First-principles data

## Sn2ZrTiO6 (R3m, rhombohedral)
MACE-MPA-0 (machine-learned potential) results
cell volume V (hexagonal axes): 430.7 Å³
number of formula units Z: 3

## InGaTe2 (R-3m)
MACE-MPA-0 (machine-learned potential) results
volume of the unit cell (hexagonal axes, 12 atoms): 340.7 Å³

## ThMn6Sn6 (P6/mmm, hexagonal)
r2SCAN+rVV10 results
unit cell volume (Z = 1): 257.4 Å³
volume per atom: 19.80 Å³

## Ag5Au3 (P2/m, monoclinic)
r²SCAN results
cell volume (8 atoms): 138.9 Å³

## chiolite Na5Al3F14
PBE results
cell volume: 538.6 Å³
number of formula units Z: 2

## niobium gallium carbide (Nb2GaC) (R3m, rhombohedral)
vdW-DF2 results
unit cell volume (hexagonal axes): 185.4 Å³
number of formula units Z: 3

## NaLaHf2O6 (R3)
PBEsol results
volume of the unit cell (hexagonal axes): 396.1 Å³
number of atoms in the cell: 30
volume per atom: 13.20 Å³

## SrZn2AsSb (P3m1)
PET-OMAD-S (machine-learned potential) results
volume of the unit cell (Z = 1): 120.3 Å³
volume per atom: 24.06 Å³

## SrPdSb (P-6m2, hexagonal)
r²SCAN results
volume of the conventional unit cell (3 atoms): 81.28 Å³

## B2 AlCo (Pm-3m)
r2SCAN+rVV10 results
unit cell volume (Z = 1): 22.34 Å³

## MnCuSi2P4 (I-4)
r²SCAN results
cell volume (16 atoms): 297.3 Å³
volume per atom: 18.58 Å³

## Hf3NbS8 (P-3m1)
LDA results
cell volume (Z = 1): 237.8 Å³